DFT results

Task: estimate the PET-MAD-S 1.6 (machine-learned potential) result for R8 elemental silicon.
Answer: volume of the unit cell (hexagonal axes) 436.5 Å³ and number of atoms in the cell 24

Task: estimate the PET-OMat-S (machine-learned potential) result for Ca4As2ClI (space group R-3m).
Answer: volume of the unit cell (hexagonal axes) 704.1 Å³ and number of formula units Z 3

Task: estimate the DFT-PBEsol result for Na2ThSb2 (space group P-3m1).
Answer: volume of the unit cell 154.4 Å³, number of atoms in the cell 5 and volume per atom 30.88 Å³

Q: What does r2SCAN+rVV10 give for In2Bi (space group P6_3/mmc)?
A: The volume of the unit cell (6 atoms) is 169.7 Å³.

Q: What does revPBE give for half-Heusler TiCoSb (space group F-43m)?
A: The volume of the unit cell is 208.0 Å³ and the number of formula units Z is 4.

Q: What does DFT-PBEsol give for La6GeSe5 (space group C2/m)?
A: The volume of the unit cell (24 atoms) is 665.8 Å³ and the volume per atom is 27.74 Å³.

Task: estimate the optB88-vdW result for cubic lead titanium oxide (space group Pm-3m).
Answer: volume of the unit cell (Z = 1) 62.90 Å³

Task: estimate the DFT-r2SCAN result for LaMg2In9 (space group P-3m1).
Answer: volume of the unit cell 304.8 Å³ and number of atoms in the cell 12

Task: estimate the r2SCAN+rVV10 result for BaAsF (space group C2/m).
Answer: volume of the unit cell (Z = 4) 291.1 Å³ and volume per atom 24.26 Å³

Q: What does DFT-r2SCAN give for Cr2PtPdNi2 (space group P4/mmm) (remark: not the ground state; doubtful)?
A: The volume of the unit cell is 73.99 Å³ and the number of atoms in the cell is 6.

Q: What does DFT-r2SCAN give for ZrCoBN (space group P4/nmm)?
A: The volume of the unit cell is 80.80 Å³, the number of formula units Z is 2 and the volume per atom is 10.10 Å³.

Task: estimate the DFT-r2SCAN result for lead zirconium oxide (PbZrO3) (space group P4mm).
Answer: volume of the unit cell (Z = 1) 73.20 Å³ and volume per atom 14.64 Å³

Q: What does DFT-r2SCAN give for PdPBr (space group Cmcm)?
A: The volume of the unit cell is 269.8 Å³ and the number of formula units Z is 4.

Task: estimate the r2SCAN+rVV10 result for BaC2O2N2 (space group R-3c).
Answer: volume of the unit cell (hexagonal axes, 126 atoms) 1731 Å³

Task: estimate the HSE06+D3(BJ) result for CH3BrClF (space group Pnma).
Answer: volume of the unit cell 419.2 Å³ and number of atoms in the cell 28

Q: What does rVV10 give for Hf2SnPtTe8 (space group P3m1)?
A: The volume of the unit cell is 370.7 Å³ and the number of formula units Z is 1.

Task: estimate the DFT-r2SCAN result for Ag2Cu2In3Sn (space group Pmm2).
Answer: volume of the unit cell 155.8 Å³ and number of formula units Z 1

Task: estimate the r2SCAN+rVV10 result for CoTeBr (space group P2_1/m).
Answer: volume of the unit cell (6 atoms) 138.8 Å³ and volume per atom 23.14 Å³

Q: What does DFT-r2SCAN give for Pd4Sb (space group Cmmm)?
A: The volume of the unit cell (10 atoms) is 174.4 Å³.

Task: estimate the r2SCAN+rVV10 result for Rb2AgTaSe4 (space group Fddd).
Answer: volume of the unit cell (Z = 8) 2027 Å³

Task: estimate the DFT-PBEsol result for AuAg3 (space group P6_3/mmc).
Answer: volume of the unit cell (8 atoms) 133.9 Å³

Q: What does r2SCAN+D4 give for SiH3(NH2) (space group Cmc2_1)?
A: The volume of the unit cell (28 atoms) is 294.0 Å³.

Task: estimate the LAK result for In2PAs (space group P-4m2).
Answer: volume of the unit cell 112.9 Å³ and number of atoms in the cell 4

Task: estimate the MS0 result for TaRu5 (space group P-62m).
Answer: volume of the unit cell 84.30 Å³ and number of formula units Z 1